Simulation summary

[PET-MAD-S 1.6 (machine-learned potential)] Ni2NF (space group P-4m2, tetragonal): unit cell volume = 40.70 Å³, number of atoms in the cell = 4
[r2SCAN+D3(BJ)] ZrTi3S4Se4 (space group Cm): unit cell volume (24 atoms) = 520.7 Å³
[SG4] ordered TaAl0.5Ga0.5B (space group Pm, monoclinic): cell volume (6 atoms) = 74.15 Å³
[r2SCAN+D3(BJ)] Xe (space group Im-3m, cubic): unit-cell volume (2 atoms) = 125.8 Å³